Calculated properties

Q: What does r2SCAN meta-GGA give for Ca3Mg5 [Cmmm]?
A: The unit cell volume is 465.4 Å³, the number of atoms in the cell is 16 and the volume per atom is 29.09 Å³.

Task: estimate the DFT (PBEsol) result for Hf2Ta2CN [Cmmm].
Answer: unit cell volume (Z = 2) 173.6 Å³

Q: What does r2SCAN meta-GGA give for LiCoC4O4 [P-43m]?
A: The unit cell volume (10 atoms) is 171.9 Å³.

Q: What does PET-OMat (a learned potential that was trained on PBE), at its own relaxed structure and not DFT's give for LuAg2 [I4/mmm]?
A: The unit cell volume (Z = 2) is 122.9 Å³.

Q: What does MACE-MPA-0 (machine-learned potential) give for BaTa2O6 (barium metatantalate) [C2/m]?
A: The unit cell volume (18 atoms) is 290.6 Å³ and the volume per atom is 16.14 Å³.

Task: estimate the r2SCAN meta-GGA result for Na4LiCu5O6F2 [P21/m].
Answer: unit cell volume 415.1 Å³ and number of atoms in the cell 36

Q: What does HSE06+D3 give for KHgCdGaPo4 [I-4]?
A: The unit cell volume is 540.0 Å³ and the number of formula units Z is 2.

Q: What does r2SCAN meta-GGA give for RhNi3Al4 [Im-3m]?
A: The unit cell volume (Z = 2) is 195.4 Å³.

Q: What does r2SCAN+rVV10 give for LiYI4 [P2/m]?
A: The unit cell volume (6 atoms) is 221.5 Å³.

Task: estimate the DFT (PBEsol) result for Ta3C2 [R-3m].
Answer: unit cell volume (hexagonal axes, 15 atoms) 188.0 Å³

Q: What does PET-OMat-S+D3(BJ) (machine-learned potential) give for ordered AlSe0.5S0.5 [P-6m2]?
A: The unit cell volume is 182.5 Å³ and the number of atoms in the cell is 8.

Task: estimate the PBE+D3(BJ) result for NaKHgTe2 [P-4m2].
Answer: unit cell volume 182.7 Å³ and number of atoms in the cell 5

Q: What does r2SCAN meta-GGA give for Pa3Pt2Cd4 [P-62m]?
A: The unit cell volume (9 atoms) is 204.7 Å³.

Q: What does r2SCAN+rVV10 give for Ba10Bi7Nb3O30 [P-1]?
A: The unit cell volume (50 atoms) is 795.5 Å³ and the volume per atom is 15.91 Å³.

Task: estimate the PET-MAD-S 1.6 (machine-learned potential) result for Ga2AlAs3 [P63mc].
Answer: unit cell volume (12 atoms) 274.5 Å³

Q: What does CHGNet 0.3.0 (machine-learned potential) give for BaMnFeP2O8 [R3] (remark: not the ground state)?
A: The unit cell volume (hexagonal axes) is 512.3 Å³ and the number of atoms in the cell is 39.

Q: What does HSE06 hybrid DFT give for Ag2PbMnCl6 [R-3]?
A: The unit cell volume (hexagonal axes, 30 atoms) is 800.1 Å³ and the volume per atom is 26.67 Å³.

Task: estimate the HSE06 hybrid DFT result for AlV2B2O8 [P21/c].
Answer: unit cell volume 232.2 Å³ and number of atoms in the cell 26

Q: What does r2SCAN meta-GGA give for Cs3Bi (cesium bismuthide) [Pm-3m]?
A: The unit cell volume (Z = 1) is 462.6 Å³.

Q: What does r2SCAN meta-GGA give for BePt4S5 [I-4m2]?
A: The unit cell volume (Z = 6) is 1069 Å³ and the volume per atom is 17.82 Å³.

Q: What does r2SCAN meta-GGA give for SrNi3Ga2 [P6/mmm]?
A: The unit cell volume (6 atoms) is 93.72 Å³.

Q: What does r2SCAN meta-GGA give for Ti2VOs3 [P-3m1]?
A: The unit cell volume (6 atoms) is 85.44 Å³.

Task: estimate the DFT (PBEsol) result for FePt3Au2 [C2/m].
Answer: unit cell volume 182.2 Å³ and number of formula units Z 2

Q: What does DFT (PBEsol) give for TlO3Br [R3m]?
A: The unit cell volume (hexagonal axes, Z = 3) is 261.0 Å³.